Computed values

- AgAlP2Se6 (C2): DFT-r2SCAN (remark: signs depend on the cell's orientation) SHG tensor component d16 -77.3 pm/V, SHG tensor component d22 73.7 pm/V, SHG tensor component d23 -3.15 pm/V, SHG tensor component d14 -0.41 pm/V